DFT results

Task: estimate the r2SCAN, against HSE06's band edges result for iron substituting for silicon in 3C-SiC [F$\bar{4}$3m].
Answer: defect's donor level, below the conduction-band bottom 1.22 eV, defect's acceptor level, above the valence-band top 1.55 eV and peak of the defect's emission 0.98 eV